Au₂Hg₂Pt₄Zr [Imm2, orthorhombic] was studied in r²SCAN-L (remark: doubtful: it includes the strain energy of another functional's geometry), where its ZrPt₄Au₄–ZrPt₄Hg₄ mixing energy (I4/mmm endmembers as reference) equals -1.455 meV atom⁻¹.